Task: estimate the r2SCAN+rVV10 result for K2Mg2H3F3 [No. 166].
Answer: magnetic moment 0.00 μB per formula unit

Q: What does DFT (r2SCAN) give for Mg2ZrTl [No. 123] (remark: the magnetic order is undecided)?
A: The magnetic moment per formula unit is 0.00 μB.

Task: estimate the DFT-PBE result for Sr2MnTaO6 [I4/m].
Answer: net magnetic moment 0.00 μB per formula unit

Q: What does r2SCAN+rVV10 give for C12H12Cl2CuN8O8 [No. 12]?
A: The magnetic moment is 1.00 μB/formula unit.

Task: estimate the r2SCAN+rVV10+SOC result for PbNi2Br6 [No. 162] (remark: another spin order may be lower).
Answer: magnetic moment per formula unit 3.99 μB

Q: What does r2SCAN+rVV10 give for Li2RhCdIn [No. 166]?
A: The magnetic moment is 0.00 μB per formula unit.

Task: estimate the DFT (r2SCAN) result for Ti3Cu4 [I4/mmm] (remark: the magnetic order is undecided).
Answer: net moment 0.00 μB/formula unit

Q: What does DFT (r2SCAN) give for layered LiCoO2 [R-3m]?
A: The magnetic moment is 0.00 μB/formula unit.

Task: estimate the BEEF-vdW result for TlHf2AsTe2 [No. 164].
Answer: magnetic moment 0.00 μB/formula unit

Q: What does DFT (r2SCAN) give for LiSrCaMg2AlN4 [No. 12]?
A: The magnetic moment is 0.00 μB per formula unit.

Q: What does DFT-PBEsol give for Ni2TaPO7 [No. 8] (remark: not the ground state)?
A: The net magnetic moment is 4.00 μB/formula unit.

Q: What does DFT-PBEsol give for Y2RhHg [Fm-3m]?
A: The net moment per formula unit is 0.00 μB.

Task: estimate the r2SCAN+SOC result for GdNiPb2 [No. 129] (remark: another spin order may be lower).
Answer: magnetic moment 7.16 μB/formula unit

Q: What does DFT (r2SCAN) give for Mn4Ni5As4 [No. 215]?
A: The total spin moment is 16.23 μB per formula unit.

Q: What does PBE+U give for Mn2SbNbO7 [No. 46]?
A: The magnetic moment is 0.00 μB per formula unit.

Q: What does DFT (r2SCAN) give for Ti4Fe4Si7 [No. 139]?
A: The magnetic moment is 0.00 μB/formula unit.

Q: What does r2SCAN+rVV10 give for LiBiSnI6 [P312]?
A: The total magnetic moment is 0.00 μB per formula unit.

Task: estimate the r2SCAN+U result for MgMo2O7 [No. 15].
Answer: magnetic moment per formula unit 0.00 μB

Q: What does HISS give for C4H16Cl4FeN2 [No. 14] (remark: another spin order may be lower)?
A: The magnetic moment per formula unit is 4.00 μB.

Task: estimate the hybrid DFT (HSE06) result for Er2C2Te [C2/c] (remark: 4f moments left out).
Answer: net magnetisation 0.00 μB per formula unit

Q: What does HSE06+D3 give for Zn2HfTiN4 [No. 8]?
A: The net magnetic moment is 0.00 μB per formula unit.

Task: estimate the DFT (r2SCAN) result for FeRh7 [No. 225].
Answer: magnetic moment 0.00 μB/formula unit

Task: estimate the optB86b-vdW result for Lu3O3(OH)Se [R-3m].
Answer: total spin moment 0.00 μB/formula unit

Task: estimate the r2SCAN+rVV10 result for Rb6Si10O23 [No. 38].
Answer: magnetic moment per formula unit 0.00 μB

Q: What does DFT (r2SCAN) give for Li2ZnO2 [I-42d]?
A: The net magnetisation is 0.00 μB per formula unit.

Q: What does DFT (r2SCAN) give for AlO(NO3) [No. 176]?
A: The net magnetic moment is 0.00 μB/formula unit.

Task: estimate the DFT-PBEsol result for CuMn2Se4 [No. 12] (remark: another spin order may be lower).
Answer: net magnetic moment 5.93 μB/formula unit

Q: What does DFT (LDA) give for K2MnCl6 [No. 225] (remark: other calculations of this phase find no net moment)?
A: The net moment is 3.00 μB/formula unit.

Task: estimate the r2SCAN+rVV10 result for La2MgGeO6 [R-3].
Answer: magnetic moment 0.00 μB/formula unit

Task: estimate the r2SCAN+U result for CaVSi4O11 [No. 33].
Answer: magnetic moment 0.00 μB/formula unit

Task: estimate the r2SCAN+rVV10 result for SrTh2O2N2 [No. 166].
Answer: magnetic moment per formula unit 0.00 μB

Q: What does BEEF-vdW give for FeMn3PtNi4 [No. 44] (remark: not the ground state)?
A: The total spin moment is 14.37 μB per formula unit.